Calculated properties

Task: estimate the hybrid DFT (HSE06) result for the (0001) facet of rhombohedral Sb₂Se₂S [R3̄m, rhombohedral] (outermost layer Se, subsurface Sb, from the bulk band edges).
Answer: surface electron affinity 4.88 eV

Task: estimate the r2SCAN+rVV10 result for orthorhombic CuInTiTe₃ [Cmcm, orthorhombic].
Answer: electrons per atom (filled shells, Cu 3d) 9.8, band centre from the Fermi level (filled shells, Cu 3d) -3.19 eV, electrons per atom (filled shells, In 5s) 1.8, band centre from the Fermi level (filled shells, In 5s) -4.08 eV, electrons per atom (filled shells, In 5p) 1.3 and electrons per atom (filled shells, Ti 3d) 2.8